Calculated properties

r²SCAN+U run on BaGd2CuO5 (Pnma) finished: nearest neighbours (Cu–O) = 1.98 Å, nearest neighbours (Gd–O) = 2.32 Å, nearest neighbours (Ba–O) = 2.61 Å
r2SCAN meta-GGA run on CaRhAlSi2 (I-4m2, #119) finished: resistivity times mean free path along worst axis = 29.5 ×10⁻¹⁶ Ω m²
r2SCAN meta-GGA run on SrMgSi2 (Pnma, #62) finished: colour CIELAB (L*) = 71, colour CIELAB (a*) = 1, colour CIELAB (b*) = -4, colour CIELAB (C*) = 4
r²SCAN+rVV10 run on LaInTe2 (R-3m, #166) finished: shear modulus = 18.0 GPa, Young's modulus = 45.1 GPa, Poisson ratio = 0.25, density = 5.79 g/cm³, hydrostatic bulk modulus = 30.4 GPa, universal anisotropy index = 1.9
r2SCAN meta-GGA run on Ni2Ge (P6_3/mmc, #194) finished: states at the Fermi level = 0.60 per eV per atom
r2SCAN meta-GGA run on AgGaSiS4 (I-4, #82) finished: powder d = 16.5 pm/V, largest d with pump and harmonic polarised alike = 22.5 pm/V, Miller ratio = 0.186 pm/V
r2SCAN meta-GGA run on Ba2Pt4AgAs3 (P-4m2, #115) finished: electrons per atom (filled shells, As 4s) = 1.7, band centre from the Fermi level (filled shells, As 4s) = -11.55 eV, electrons per atom (filled shells, As 4p) = 3.8, band centre from the Fermi level (filled shells, As 4p) = -4.02 eV
r2SCAN meta-GGA run on Y2Hf3Zn2 (R3m, #160) finished: elastic constant (C11) = 150 GPa, elastic constant (C12) = 57.3 GPa, elastic constant (C13) = 40.1 GPa, elastic constant (C33) = 148 GPa, elastic constant (C44) = 42.2 GPa, elastic constant (C14) = 14.2 GPa
HSE06 hybrid DFT run on AgGaTe2 (P-4m2, #115) finished: computed band gap = 0.55 eV [lab value: AgGaTe2 (chalcopyrite, I-42d): band gap 1.32 eV (direct)]
r2SCAN meta-GGA run on melilite-type Sr2ZnGe2O7, (110) face, Sr termination above 2 O and, on the other side, GeO termination above 2 O finished: mean surface energy = 1.07 J/m², filled surface states above valence top = 0.24 eV, empty surface states below conduction bottom = 0.37 eV, mean tensile surface stress averaged over directions = -0.3 N/m
r2SCAN meta-GGA run on Ca2Ni3Al9 (Cmcm) finished: mean Bader basin volume (Ca) = 12.7 Å³, mean Bader basin volume (Ni) = 26.6 Å³, mean Bader basin volume (Al) = 12.9 Å³
r²SCAN with HSE06 band edges run on ordered Ga0.75Al0.25P (I-42m, #121), vacancy on the Al sublattice (VAl) (remark: further charges may be stable) finished: transition level above valence band (+3/+1) = 0.53 eV, transition level below conduction band (+3/+1) = 1.76 eV, transition level above valence band (+1/-2) = 1.05 eV, transition level below conduction band (+1/-2) = 1.24 eV, transition level above valence band (-2/-3) = 1.54 eV, transition level below conduction band (-2/-3) = 0.74 eV
r2SCAN meta-GGA run on Cu12As4S13 (I-43m) finished: field gradient Vzz (As) = -17.1 ×10²¹ V/m², field gradient's asymmetry (As) = 0.00, quadrupole coupling size (As) = 129 MHz, highest NQR line (As) = 64.5 MHz
r²SCAN+SOC run on Ba2GeS4 (P21/m), electrons finished: highest power factor over relaxation time (300 K) = 7.9 ×10¹⁰ W/(m K² s), highest power factor over relaxation time (600 K) = 15 ×10¹⁰ W/(m K² s), highest power factor over relaxation time (900 K) = 22 ×10¹⁰ W/(m K² s)
MS2 run on GeTe (P4/m), (110) surface, 13.8 Å film finished: work function = 4.41 eV [lab value: GeTe (R3m): work function 4.8 eV (2e+20 carriers per cm³, p-type, from Al-Al2O3-GeTe junction, tunnelling)]
HSE06+SOC run on Sr2BN2Cl (Pnma, #62), negative charge carriers (e⁻) finished: Seebeck coefficient at 600 K (doping 1e+18 per cm³) = -472 μV/K, Seebeck coefficient at 600 K (doping 1e+19 per cm³) = -277 μV/K, Seebeck coefficient at 600 K (doping 1e+20 per cm³) = -110 μV/K
r2SCAN meta-GGA run on CaMg4S5 (C2/m), at 300 K finished: lattice thermal conductivity = 5.9 W/(m K), isotopically pure lattice thermal conductivity = 6.0 W/(m K), lattice thermal conductivity in 100 nm grains = 4.6 W/(m K), lattice thermal diffusivity = 2.9 mm²/s, isochoric heat capacity = 2.01 MJ/(m³ K), heat capacity weighted anharmonic linewidth percent of frequency = 1.7
isotropic Eliashberg theory in r²SCAN run on LuPdAl (P-62m) finished: superconducting temperature by isotropic Eliashberg theory = 0.4 K
r²SCAN+rVV10 run on C11H12Cl3N2O2PS (P-1, #2) finished: mean Bader basin volume (Cl) = 29.9 Å³
DD-PBE0 run on Rb2LiFeF6 (Fm-3m, #225) finished: computed widest gap near the Fermi level = 8.166 eV, computed gap between filled and empty levels = 8.166 eV, largest spin moment on one atom = 4.424 μB
HSE06 hybrid DFT run on Ir2NiO6 (P4_2/mnm, #136), (100) face, 6.6 Å film (remark: doubtful) finished: largest spin moment on one atom = 1.654 μB
r2SCAN meta-GGA run on Sr2GeO4 (Fddd, #70), +0.8% uniaxial strain along [100] finished: lattice constant a = 6.640 Å, lattice constant b = 10.46 Å, lattice constant c = 13.05 Å, density = 4.572 g/cm³, mean distance to the nearest neighbour = 1.975 Å, shortest distance from O to its first shell of neighbours = 1.772 Å
r²SCAN with HSE06 band edges run on RbVO(P2O7) (P21/c), Ti on V's site finished: unpaired electrons (charge +1) = 0.00, unpaired electrons (charge 0) = 1, unpaired electrons (charge -1) = 0.00
r2SCAN meta-GGA run on Sc2Pd9Bi (P4/mmm, #123) finished: interband ε2 (3 eV) = 14, interband ε2 (5 eV) = 7.2
r2SCAN meta-GGA run on glassy B12Ni50W38 (remark: a learned potential made the glass) finished: density = 13.8 g/cm³
r2SCAN meta-GGA run on TiPt3Al2 (Pmmm, #47) finished: largest spin moment within a sphere = 0.32 μB
r2SCAN meta-GGA run on α-quartz BeF2 (P3121), at 300 K finished: frequency below which heat is carried in 100 nm grains (90%) = 498 cm-1
r2SCAN meta-GGA run on α-AgGaO2 (R-3m), -1% uniaxial strain along [11-20] finished: lowest optical phonon at the zone centre (negative if imaginary) = 79.84 cm⁻¹
r2SCAN meta-GGA run on Sb3O4Cl (P2/c) finished: electrons per atom (filled shells, Sb 5s) = 1.6, band centre from the valence band top (filled shells, Sb 5s) = -6.10 eV, electrons per atom (filled shells, Sb 5p) = 1.5, band centre from the valence band top (filled shells, Sb 5p) = -3.74 eV, electrons per atom (filled shells, O 2p) = 5.0, band centre from the valence band top (filled shells, O 2p) = -3.42 eV
r2SCAN meta-GGA run on Ba2In (I4/mmm) finished: colour CIELAB (L*) = 76, colour CIELAB (a*) = -3, colour CIELAB (b*) = 12, colour CIELAB (C*) = 12
r2SCAN meta-GGA run on Si0.59Y0.41O1.795 glass (remark: a learned potential made the glass) finished: formation energy = -3.283 eV/atom
r2SCAN meta-GGA run on Li2MgPd2ZnGa2 (P-4m2) finished: formation energy = -0.54 eV per atom